r2SCAN+U gives LiV₄O₈ (lithium vanadium oxide) (Cc, no. 9) a volume of the unit cell of 488.3 Å³ and a number of atoms in the cell of 52.
DFT (r2SCAN) gives TaTiCo₆ intermetallic (P-6m2, no. 187) a volume of the unit cell of 91.37 Å³ and a number of formula units Z of 1.
DFT (r2SCAN) predicts that LaYSi₂ (lanthanum yttrium silicide) (Cmcm, no. 63) has a volume of the conventional unit cell (Z = 4) of 380.0 Å³ and a volume per atom of 23.75 Å³.
PET-OMat-S (machine-learned potential) gives Fe₂TeSe (R-3m, no. 166) a cell volume V (hexagonal axes, 12 atoms) of 197.6 Å³.
DFT (r2SCAN) predicts that K2Mn3O4 (Fddd) has a volume of the unit cell of 1045 Å³ and a number of formula units Z of 8.
DFT (r2SCAN) predicts that SrLaAl2O6 (P4/mmm) has a cell volume V (10 atoms) of 109.2 Å³.
hybrid DFT (HSE06) gives Ti₃TaN (titanium tantalum nitride) (Pm-3m, no. 221) a cell volume V of 71.58 Å³ and a number of formula units Z of 1.
DFT (r2SCAN) predicts that tetrafluorogermane (GeF₄) (I-43m, no. 217) has a volume of the unit cell of 156.5 Å³ and a number of atoms in the cell of 10.
DFT (r2SCAN) predicts that LaNiAgP2 (P4/nmm) has a conventional cell volume of 175.4 Å³ and a number of formula units Z of 2.
DFT-PBEsol predicts that ZnSr₃Ge₃Si₂ (P-62m, no. 189) has a volume of the conventional unit cell (Z = 1) of 204.2 Å³.
HSE06+D3(BJ) predicts that TaPt2S3Te3 (Cm) has a cell volume (18 atoms) of 378.7 Å³ and a volume per atom of 21.04 Å³.
DFT (r2SCAN) gives BaZrPt intermetallic (P4/nmm, no. 129) a conventional cell volume of 173.0 Å³ and a number of formula units Z of 2.
DFT (r2SCAN) gives Ag2BeSnS4 (I-42m) a unit-cell volume (Z = 2) of 338.1 Å³.
DFT (r2SCAN) predicts that Fe₄Pd₃H₃ (iron palladium hydride) (R3, no. 146) has a unit cell volume (hexagonal axes) of 307.2 Å³ and a number of atoms in the cell of 30.
PET-OMat-S (machine-learned potential) gives LiLu₄AlS₈ (lithium lutetium aluminum sulfide) (F-43m, no. 216) a cell volume V (Z = 4) of 1277 Å³.
r2SCAN+rVV10 gives Cr₂TeO₆ (P-31m, no. 162) a cell volume (9 atoms) of 89.01 Å³.
DFT-PBEsol predicts that RhCoAl₂ intermetallic (Fm-3m, no. 225) has a unit cell volume of 196.3 Å³, a number of formula units Z of 4 and a volume per atom of 12.27 Å³.
DFT-PBE gives potassium iodide (KI) (P6₃/mmc, no. 194) a unit cell volume (4 atoms) of 186.1 Å³.
SevenNet-0 (machine-learned potential) gives Al₃InP₂Sb₂ (R3m, no. 160) a unit cell volume (hexagonal axes, 24 atoms) of 644.1 Å³.
DFT-PBEsol gives ZrPt₂Sn intermetallic (P4₂/mmc, no. 131) a cell volume V of 295.4 Å³ and a number of formula units Z of 4.
MACE-MPA-0 (machine-learned potential) gives Hf₂Au₃ intermetallic (P4/nmm, no. 129) a unit cell volume (Z = 2) of 189.3 Å³ and a volume per atom of 18.93 Å³.
DFT (LDA) predicts that PbMgSnSe3 (C2) has a cell volume (Z = 2) of 301.6 Å³.
rVV10 predicts that Zr₃SeS₅ (R3, no. 146) has a cell volume (hexagonal axes) of 638.1 Å³ and a number of formula units Z of 3.
DFT (r2SCAN) predicts that natroxalate (sodium ethanedioate) has a unit-cell volume of 186.2 Å³ and a number of formula units Z of 2.
LAK gives Pb₃ZrTi₂O₉ (lead zirconium titanium oxide) (Pmm2, no. 25) a conventional cell volume of 213.6 Å³ and a number of formula units Z of 1.
PET-MAD-S 1.6 (machine-learned potential) gives C14 Os₂Hf a conventional cell volume (Z = 4) of 197.7 Å³.
r2SCAN+rVV10 gives Bi₃SbTe₆ (C2/m, no. 12) a conventional cell volume (Z = 4) of 1382 Å³.
DFT (LDA) gives Ge₂SbGaSe₅ (P3m1, no. 156) a cell volume (Z = 1) of 198.8 Å³ and a volume per atom of 22.09 Å³.
DFT (r2SCAN) predicts that MoN (P63/mmc) has a cell volume (Z = 4) of 79.92 Å³.
r2SCAN+D3(BJ) predicts that 1T-hafnium(IV) sulfide has a unit cell volume (Z = 1) of 66.55 Å³.
DFT (r2SCAN) predicts that cadmium tin diarsenide (CdSnAs₂) (R-3m, no. 166) has a unit-cell volume (hexagonal axes) of 274.0 Å³ and a number of atoms in the cell of 12.
DFT (r2SCAN) predicts that BaPb₂Te₃ (barium lead telluride) (P-3m1, no. 164) has a cell volume of 227.2 Å³ and a number of formula units Z of 1.